Simulation summary

According to r2SCAN meta-GGA, BCaIrO<sub>5</sub> (space group P-1) (remark: has imaginary modes) has a min. phonon freq. (imag. as negative) of -42 1/cm.
At the r2SCAN+U level, 6H-BaFeO3 (space group P63/mmc) (remark: has imaginary modes) shows a min. phonon freq. (imag. as negative) of -478 1/cm.
At the r2SCAN+rVV10 level, BaCa2ZnSe4 (space group Cmcm) (remark: has imaginary modes) shows a min. phonon freq. (imag. as negative) of -28 1/cm, a maximum phonon frequency of 264 1/cm and a maximum ω<sub>LO</sub>(Γ) of 264 1/cm.
According to r2SCAN meta-GGA, AuLa<sub>2</sub>O<sub>4</sub> (space group I4/mmm) (remark: has imaginary modes) has a min. phonon freq. (imag. as negative) of -130 1/cm.
At the r2SCAN meta-GGA level, InIrO<sub>6</sub>Sr<sub>2</sub> (space group C2/m) (remark: has imaginary modes) shows a min. phonon freq. (imag. as negative) of -63 1/cm.
At the r2SCAN meta-GGA level, Rh<sub>3</sub>Si<sub>2</sub>Y (space group P6/mmm) (remark: has imaginary modes) shows a min. phonon freq. (imag. as negative) of -129 1/cm and a maximum phonon frequency of 489 1/cm.
At the r2SCAN+rVV10 level, vanadium ditelluride (VTe<sub>2</sub>) (space group C2/m) (remark: has imaginary modes) shows a min. phonon freq. (imag. as negative) of -97 1/cm and a maximum phonon frequency of 278 1/cm.
At the r2SCAN+rVV10 level, Cl<sub>6</sub>PbSn<sub>2</sub> (space group P2<sub>1</sub>/c) (remark: has imaginary modes) shows a min. phonon freq. (imag. as negative) of -22 1/cm, a maximum phonon frequency of 254 1/cm and a maximum ω<sub>LO</sub>(Γ) of 254 1/cm.